Simulation summary

When WMo₂Si₂C₅ (space group R3m) is calculated with PET-OMAD-S (machine-learned potential), the unit cell volume (hexagonal axes, 30 atoms) is 349.6 Å³.